Q: What does r2SCAN+rVV10 give for AlI3 [P2_1/c]?
A: The field gradient Vzz (Al) is -2.91 ×10²¹ V/m², the field gradient's asymmetry (Al) is 0.63, the quadrupole coupling size (Al) is 10.3 MHz and the highest NQR line (Al) is 2.90 MHz.

Task: estimate the r2SCAN result for Li2RuTeO6 [Pnn2].
Answer: effective density of valence states at 300 K 1.5e+20 per cm³, distance to the next valence band of its spin 0.18 eV and distance to the valence top of the other spin 0.55 eV

Q: What does r2SCAN with HSE06 band edges give for Mg on Na's site in Na3As [P63/mmc] (site 2b at 0 0 0.25, in the growth that favours it most)?
A: The formation energy with Fermi level at valence band top (charge +1) is -0.80 eV and the formation energy with Fermi level at valence band top (charge 0) is -0.07 eV.

Q: What does r2SCAN+rVV10 with HSE06 band edges give for a film of rhombohedral Bi(0001) on orthorhombic Sc2Se3(001) (remark: this method failed a lab check: a barrier's change between two metals on one substrate)?
A: The electron barrier is 0.260 eV and the hole barrier is 0.989 eV.

Task: estimate the r2SCAN result for the (0001) surface of GaP [R-3m] (19.1 Å film).
Answer: work function 4.79 eV
Experiment gives GaP (F-43m) a work function of 4.8 eV.

Task: estimate the r2SCAN+U result for Fe2TiO5 [C2/c] (at a temperature of 300 K).
Answer: lattice thermal conductivity (a) 5.1 W/(m K), lattice thermal conductivity (b) 4.9 W/(m K) and lattice thermal conductivity (c) 5.2 W/(m K)

Task: estimate the r2SCAN+U+rVV10 result for WCl5 [C2/m].
Answer: other spins edge below the valence band top 1.00 eV and other spins edge above the conduction band bottom 0.59 eV

Task: estimate the r2SCAN result for MgGa2GeO6 [R3].
Answer: mean electron mass 0.29 electron masses

Q: What does r2SCAN+rVV10 give for Tl2SbSe3 [C2/m]?
A: The states at the Fermi level per eV per atom of its element (Tl 6s) is 0.016, the states at the Fermi level per eV per atom of its element (Tl 6p) is 0.007, the states at the Fermi level per eV per atom of its element (Sb 5s) is 0.015, the states at the Fermi level per eV per atom of its element (Sb 5p) is 0.004 and the states at the Fermi level per eV per atom of its element (Se 4p) is 0.035.

Q: What does r2SCAN give for GaAlAsN [P3m1]?
A: The density is 4.653 g/cm³, the mean distance to the nearest neighbour is 2.059 Å, the lattice constant a is 3.586 Å, the lattice constant c is 5.948 Å and the mean distance from the N site to its 4 nearest neighbours is 2.076 Å.

Task: estimate the r2SCAN result for Ti2B2C [P6_3/mmc].
Answer: energy of formation -1.05 eV per atom

Q: What does r2SCAN give for CaAlSiH [P3m1]?
A: The rms displacement at 298 K (Ca, c) is 0.110 Å, the rms displacement at 298 K (Ca, perpendicular to c) is 0.104 Å, the rms displacement at 298 K (Al, c) is 0.097 Å, the rms displacement at 298 K (Al, perpendicular to c) is 0.084 Å, the rms displacement at 298 K (Si, c) is 0.117 Å and the rms displacement at 298 K (Si, perpendicular to c) is 0.080 Å.

Q: What does HSE06+SOC give for positive charge carriers (holes) in HgZnSe2 [P-4m2]?
A: The highest power factor over relaxation time (300 K) is 6.0 ×10¹⁰ W/(m K² s), the highest power factor over relaxation time (600 K) is 21 ×10¹⁰ W/(m K² s) and the highest power factor over relaxation time (900 K) is 44 ×10¹⁰ W/(m K² s).

Q: What does PET-OMAD-S (machine-learned potential) give for CaPd2Ga3 [P6/mmm] (remark: without LO-TO splitting)?
A: The top optical phonon is 251 cm⁻¹.

Task: estimate the r2SCAN+rVV10 result for Se [Cc].
Answer: gap slope with pressure -182 meV/GPa, calculated gap slope with log volume 1.35 eV, calculated least direct gap slope with log volume 0.59 eV and hydrostatic bulk modulus 7.4 GPa
Experiment gives Se (P3121) a pressure slope of the gap of -200 meV/GPa. Experiment gives Se (hexagonal, P3121) a bulk modulus of 7.9 GPa (piston displacement).

Task: estimate the PBEsol result for Li2CdSiSe2STe [Cm].
Answer: static permittivity 9.1

Q: What does PBEsol give for Co3GaAl2In [C2/m] (under biaxial strain of -1.5% in the (001) plane)?
A: The density of states within about 0.2 eV of the Fermi level is 0.538 states/eV per atom, the spin polarisation near the Fermi level is 1.82 %, the largest spin moment on one atom is 0.300 μB, the energy relative to the unstrained cell is 6.497 meV/atom and the mean in-plane stress, positive in tension is -5.066 GPa.

Q: What does r2SCAN+SOC give for Ta4Cr3Fe [Pmmm]?
A: The magnetic anisotropy constant is 0.85 MJ/m³, the magnetic anisotropy energy is 0.15 meV per magnetic atom and the spin magnetisation is 0.15 T.

Task: estimate the r2SCAN+D3(BJ)-ATM result for Sr2ZrTiO6 [C2/m].
Answer: mean electron mass 0.76 electron masses

Q: What does r2SCAN give for Sr2YRhO6 [P2_1/c]?
A: The net moment is 0.20 μB per atom.

Q: What does r2SCAN give for Sr3Ca5 [P4mm]?
A: The cohesive energy is 1.96 eV/atom and the density is 2.01 g/cm³.

Q: What does PBEsol give for PbSiTeO6 [P-6c2]?
A: The elastic Debye temperature is 399.3 K.

Task: estimate the the learned potential PET-MAD, at its own relaxed structure and not DFT's result for SrCu5F4 [Cm].
Answer: volume in a learned potential, at its own relaxed structure 13.14 Å³ per atom, formation energy in a learned potential, at its own relaxed structures -1.658 eV per atom and energy above rivals in a learned potential, at its own relaxed structures 132 meV per atom

Q: What does r2SCAN with HSE06 band edges give for the point defect H_i in InPS4 [I-4] (at the allowed chemical potentials that minimize its formation energy)?
A: The formation energy with Fermi level in mid gap is 1.42 eV.